Simulation summary

r²SCAN run on CaCo4Ga8 in I4/mmm, #139 finished: net moment = 0.00 μB/formula unit
r²SCAN+U run on RbFeRu2O8 in C2/m, #12 finished: net moment = 0.00 μB/formula unit
r²SCAN run on Li2PaO3 in Cmmm, #65 finished: net moment = 0.00 μB/formula unit
GGA-PBEsol run on MgCu2ZnO4 in C2, #5 (remark: doubtful; another spin order may be lower) finished: net moment = 0.98 μB/formula unit
r²SCAN run on LaRh2P2 in P4/nmm finished: net moment = 0.00 μB/formula unit
r²SCAN+U run on CrF3 in R-3c, #167 finished: net moment = 0.00 μB/formula unit
r²SCAN run on MgVF6 in Fm-3m, #225 (remark: another spin order may be lower) finished: net moment = 1.00 μB/formula unit
r²SCAN run on Ca2MgTeO6 in R-3 finished: net moment = 0.00 μB/formula unit
r²SCANh run on Fe4O5 in Cmcm (remark: the magnetic order is undecided) finished: net moment = 4.53 μB/formula unit
r²SCAN run on Hf2CoCuGe2 in P21/m, #11 finished: net moment = 0.00 μB/formula unit
r²SCAN run on Pb2TiVSe6 in Pmm2 (remark: another spin order may be lower) finished: net moment = 1.07 μB/formula unit
r²SCAN run on AgSc(SeO4)2 in C2/m, #12 finished: net moment = 0.00 μB/formula unit
r²SCAN run on LuPt2Si2 in C2/m, #12 finished: net moment = 0.00 μB/formula unit
B3LYP run on Ba2EuSbO6 in Fm-3m (remark: in its own antiferromagnetic order) finished: net moment = 0.00 μB/formula unit
r²SCAN run on Cs3FeO3 in P21/c, #14 finished: net moment = 0.00 μB/formula unit
HSE run on RbSbO2F2 in P4/mbm finished: net moment = 0.00 μB/formula unit